First-principles data

When Sb5 Sc6 Se1 (C2/m) is calculated with r2SCAN meta-GGA, the shear modulus is 44 GPa and the E-modulus is 110 GPa.
When BaCu4Sb2 (Cmmm) is calculated with HSE06 hybrid DFT, the calculated band-gap energy is 0.00 eV.